According to r2SCAN meta-GGA, Al₃ZnLa₄ in R3̄m has a volume-normalized absorption cross section of a small nanosphere in water (400–700 nm) of 14 μm²/μm³ and a volume-normalized absorption cross section of a small nanosphere in water (700–1350 nm) of 3.5 μm²/μm³. At the r2SCAN meta-GGA level, TiPtAl in P-62m shows a volume-normalized absorption cross section of a small nanosphere in water (400–700 nm) of 14 μm²/μm³ and a volume-normalized absorption cross section of a small nanosphere in water (700–1350 nm) of 3.3 μm²/μm³. According to r2SCAN meta-GGA, CuBaAsF in P4/nmm has a volume-normalized absorption cross section of a small nanosphere in water (400–700 nm) of 7.0 μm²/μm³ and a volume-normalized absorption cross section of a small nanosphere in water (700–1350 nm) of 18 μm²/μm³. According to r2SCAN meta-GGA, Zn₂Mo₃N in P4₁32 has a volume-normalized absorption cross section of a small nanosphere in water (400–700 nm) of 12 μm²/μm³ and a volume-normalized absorption cross section of a small nanosphere in water (700–1350 nm) of 4.5 μm²/μm³. According to r2SCAN meta-GGA, Au₂Ca₄N in I4/mmm has a volume-normalized absorption cross section of a small nanosphere in water (400–700 nm) of 33 μm²/μm³ and a volume-normalized absorption cross section of a small nanosphere in water (700–1350 nm) of 7.8 μm²/μm³. At the r2SCAN meta-GGA level, Pt₄Ir₂Rh₃ in C2/m shows a volume-normalized absorption cross section of a small nanosphere in water (400–700 nm) of 7.6 μm²/μm³ and a volume-normalized absorption cross section of a small nanosphere in water (700–1350 nm) of 1.6 μm²/μm³. At the r2SCAN meta-GGA level, Al₄Ag₄Ca in I4/m shows a volume-normalized absorption cross section of a small nanosphere in water (400–700 nm) of 13 μm²/μm³ and a volume-normalized absorption cross section of a small nanosphere in water (700–1350 nm) of 3.6 μm²/μm³. At the r2SCAN meta-GGA level, NiIr in R-3m shows a volume-normalized absorption cross section of a small nanosphere in water (400–700 nm) of 9.1 μm²/μm³ and a volume-normalized absorption cross section of a small nanosphere in water (700–1350 nm) of 2.0 μm²/μm³.